DFT results

| compound | space group | functional | result |
|---|---|---|---|
| HfBa2S4 | #139 | r2SCAN+rVV10 | unit cell volume 381.5 Å³; number of formula units Z 2 |
| NiTiP2S6 | #5 | rev-vdW-DF2 | unit cell volume (20 atoms) 381.0 Å³ |
| rock-salt NaF | Fm-3m | r2SCAN | unit cell volume 95.67 Å³; number of formula units Z 4 |
| AuCu3S2 | #155 | PBEsol | unit cell volume (hexagonal axes) 327.5 Å³; number of formula units Z 3 |
| PtCu | P4/mmm | LDA | unit cell volume (2 atoms) 25.89 Å³; volume per atom 12.94 Å³ |
| ZnSn2S3 | #164 | r2SCAN | unit cell volume 129.6 Å³; number of atoms in the cell 6 |
| Ta2Si | #140 | r2SCAN | unit cell volume 192.1 Å³; number of atoms in the cell 12 |
| PbMnO4B | #62 | r2SCAN+U | unit cell volume 349.7 Å³; number of formula units Z 4 |
| Zn2Cu2Sr3As4 | #164 | r2SCAN | unit cell volume 246.4 Å³; number of formula units Z 1 |
| NbGaO4 | #119 | PBE | unit cell volume (12 atoms) 153.2 Å³; volume per atom 12.76 Å³ |
| MoTa | #129 | PBEsol | unit cell volume (Z = 4) 130.7 Å³; volume per atom 16.34 Å³ |
| BaPb2MgO | P4/mmm | r2SCAN | unit cell volume 136.8 Å³; number of formula units Z 1 |
| NbTa2Ge6 | #21 | PBEsol | unit cell volume 285.1 Å³; number of atoms in the cell 18 |
| AlAg2Lu | #225 | PET-OMat-S (machine-learned potential) | unit cell volume (Z = 4) 305.1 Å³ |
| Tm2Co3Al9 | Cmcm | PBE | unit cell volume (56 atoms) 871.9 Å³ |
| tetradymite-type Bi2Se2Te | - | PET-MAD-S 1.6+D3(BJ) (machine-learned potential) | unit cell volume (hexagonal axes) 460.5 Å³; number of atoms in the cell 15 |
| Cu2CdTiTe4 | P-42m | r2SCAN+rVV10 | unit cell volume (Z = 1) 227.9 Å³; volume per atom 28.49 Å³ |
| Mo3Ta | #71 | r2SCAN | unit cell volume (8 atoms) 129.1 Å³ |
| MgO | #216 | AFQMC | unit cell volume 95.61 Å³; number of atoms in the cell 8 |
| Ge9Sn | #44 | PBEsol | unit cell volume 480.6 Å³; number of formula units Z 2 |
| Y2LuRu2In | I4/mmm | r2SCAN | unit cell volume 514.5 Å³; number of atoms in the cell 24 |
| Ca3GeO | #74 | r2SCAN+D3(BJ)-ATM | unit cell volume (20 atoms) 411.3 Å³; volume per atom 20.56 Å³ |
| PuNiCuO6 | #102 | r2SCAN+U | unit cell volume (Z = 2) 199.4 Å³; volume per atom 11.08 Å³ |
| LaYSbC2 | I4mm | vdW-DF2 | unit cell volume (10 atoms) 237.6 Å³ |
| Mo4Se7S | R3m | LDA | unit cell volume (hexagonal axes) 693.4 Å³; number of formula units Z 3; volume per atom 19.26 Å³ |
| Ni2Pt3Ba | #191 | MACE-MPA-0 (machine-learned potential) | unit cell volume (6 atoms) 108.2 Å³ |
| Pt3SnS4Se2Te2 | #1 | r2SCAN+D3(BJ) | unit cell volume 267.1 Å³; number of formula units Z 1 |
| CdO | #225 | PBE+D3 | unit cell volume (Z = 4) 108.4 Å³ |
| LiPdZr4 | #123 | optB88-vdW | unit cell volume (6 atoms) 122.7 Å³; volume per atom 20.45 Å³ |
| AlSmCaGeO6 | #7 | r2SCAN | unit cell volume 208.4 Å³; number of atoms in the cell 20 |
| Hf2Zn3Al | Pmm2 | r2SCAN | unit cell volume 100.1 Å³; number of formula units Z 1 |
| Ga3MgO | #221 | TM | unit cell volume (5 atoms) 86.54 Å³; volume per atom 17.31 Å³ |